Simulation summary

InSeO3F [P-1] was studied in DFT-HSE06, where its calculated energy band gap equals 4.74 eV.
C12H14N2O7S [P-1] was studied in DFT-HSE06, where its calculated energy band gap equals 3.31 eV.
Within DFT-PBEsol, the (10-10) surface plane of Co5Fe [P-62m] (d_slab = 14.8 Å) is found to have a calculated energy band gap of 0.00 eV.
rocksalt SSr [Fm-3m] (after r2SCAN+rVV10 structural relaxation) was studied in DD-r²SCANH with spin-orbit coupling, where its calculated energy band gap equals 4.25 eV. Experiment gives it a band gap of 4.1 eV (298 K).
Within evGW0@PBEsol, O3ScY [R3c] is found to have a calculated energy band gap of 6.74 eV. Experimentally, O3ScY (amorphous) has a band gap of 6.0 eV (film).
Within DFT-r2SCAN, Mg15Y [P3m1] is found to have a calculated energy band gap of 0.00 eV.
Within DFT-HSE06, AgGeMn2Te4 [I-42m] is found to have a calculated energy band gap of 0.05 eV.
Ga4PAsBiSb [Pm] (on the lattice of In4PAsBiSb) was studied in vdW-DF3-opt2, where its calculated energy band gap equals 0.00 eV.